First-principles data

Ga5 La1 Ni1 (P4/mmm, no. 123) by r2SCAN -> unit-cell volume (Z = 1) 131.0 Å³
Li1 O6 Sr3 Ta1 (R-3c, no. 167) by r²SCAN+D3(BJ) -> volume of the conventional unit cell (hexagonal axes) 919.9 Å³, number of formula units Z 6
B1 Re2 Rh1 (Cmcm, no. 63) by r2SCAN -> volume of the conventional unit cell (16 atoms) 195.0 Å³
C2 Ti2 Zr1 (R-3m, no. 166) by r2SCAN -> unit cell volume (hexagonal axes, Z = 3) 201.6 Å³, volume per atom 13.44 Å³
P1 Sr1 (Fm-3m, no. 225) by r2SCAN -> unit cell volume (8 atoms) 239.0 Å³
K2 O5 Si2 (Cc, no. 9) by rVV10 -> volume of the conventional unit cell 1660 Å³, number of formula units Z 12
Pb2 Te6 Tl3 U1 (C2/m, no. 12) by r²SCAN+rVV10 -> unit cell volume 845.8 Å³, number of atoms in the cell 24
ScZr3N5 (C2/m) by r²SCAN+rVV10 -> unit cell volume 431.6 Å³, number of formula units Z 4, volume per atom 11.99 Å³
antiperovskite La3AlN (Pm-3m) by r2SCAN -> unit-cell volume 132.6 Å³, number of formula units Z 1, volume per atom 26.51 Å³
Mo1 Nb1 S1 Se3 (P3m1, no. 156) by LDA -> conventional cell volume (Z = 1) 117.6 Å³
N2 Nb1 Zr1 (P4/mmm, no. 123) by WC -> cell volume 44.79 Å³, number of atoms in the cell 4, volume per atom 11.20 Å³
Mo3NbS8 (P-6m2) by PBEsol+D3(BJ)-ATM -> conventional cell volume (Z = 1) 201.4 Å³, volume per atom 16.78 Å³
Cd1 O3 Sr2 (I4/mmm, no. 139) by r2SCAN -> conventional cell volume 189.7 Å³, number of atoms in the cell 12
F3 Na1 Pb1 (P6_322, no. 182) by PBEsol -> conventional cell volume (10 atoms) 167.0 Å³
Cs2 Pd1 Se2 (Immm, no. 71) by mBEEF -> unit cell volume 338.1 Å³, number of formula units Z 2
Ba1 O6 Sr2 W1 (C2/m, no. 12) by r2SCAN -> unit cell volume 318.1 Å³, number of atoms in the cell 20, volume per atom 15.90 Å³